First-principles data

Ba6ScAl3O12 (barium scandium aluminum oxide) (Amm2) was studied in r2SCAN meta-GGA, where its calculated density equals 5.648 g/cm^3, its avg. NN distance r_NN equals 2.131 angstrom, its lattice parameter a equals 5.566 angstrom, its cell length b equals 5.567 angstrom, its cell length c equals 21.67 angstrom and its average distance from Al to its 5 nearest neighbors equals 1.937 angstrom. YMgBePN4 (I-4) was studied in r2SCAN meta-GGA, where its calculated density equals 4.23 g/cm^3, its energy relative to the most stable decomposition products equals 74 meV/atom and its E_coh equals 5.29 eV atom⁻¹. Within r2SCAN+rVV10, amorphous Sb37Te63 (remark: a learned potential made the glass) is found to have a mass density (ρ) of 5.90 g/cm^3. Mn2CdHgS3Se (Pm) was studied in HSE06 hybrid DFT (remark: not the ground state), where its calculated density equals 4.975 g/cm^3, its avg. NN distance r_NN equals 2.495 angstrom, its lattice parameter a equals 6.737 angstrom, its cell length b equals 4.146 angstrom, its cell length c equals 7.145 angstrom and its cell angle beta (conventional cell) equals 90.07 deg. Fe76Si13B9Nb2 glass was studied in r2SCAN meta-GGA (remark: a learned potential made the glass), where its mass density (ρ) equals 7.10 g/cm^3. Within r2SCAN meta-GGA, Ir19Al17Si25 (iridium aluminum silicide) (Imm2) is found to have a calculated density of 8.68 g/cm^3, an E_coh of 5.78 eV atom⁻¹ and a total density of states (TDOS) at E_F of 0.29 per eV per atom. Within r2SCAN meta-GGA, ThZr2Co9 (R-3m) is found to have a calculated density of 9.35 g/cm^3, an energy relative to the most stable decomposition products of 46 meV/atom, an E_coh of 5.13 eV atom⁻¹ and a total density of states (TDOS) at E_F of 1.03 per eV per atom. Within r2SCAN+rVV10, Sb10Se3 (R-3m) is found to have a calculated density of 6.31 g/cm^3, an energy relative to the most stable decomposition products of 18 meV/atom, an E_coh of 2.87 eV atom⁻¹ and a total density of states (TDOS) at E_F of 0.08 per eV per atom. the Au-Zn-Bi compound AuZn2Bi (P21/m) was studied in r2SCAN+rVV10, where its calculated density equals 11.02 g/cm^3, its energy relative to the most stable decomposition products equals 28 meV/atom, its E_coh equals 2.55 eV atom⁻¹ and its total density of states (TDOS) at E_F equals 0.24 per eV per atom. amorphous Pb10Te90 oxide was studied in r2SCAN+rVV10 (remark: a learned potential made the glass), where its mass density (ρ) equals 5.84 g/cm^3. Within r2SCAN+rVV10, Ba8HfTi7O24 (barium hafnium titanium oxide) (I4mm) is found to have a calculated density of 6.39 g/cm^3, an energy relative to the most stable decomposition products of 5 meV/atom and an E_coh of 6.70 eV atom⁻¹. Within r2SCAN meta-GGA, Hg3BeSe4 (mercury beryllium selenide) (I-42m) is found to have a calculated density of 7.47 g/cm^3, an energy relative to the most stable decomposition products of 29 meV/atom and an E_coh of 2.31 eV atom⁻¹.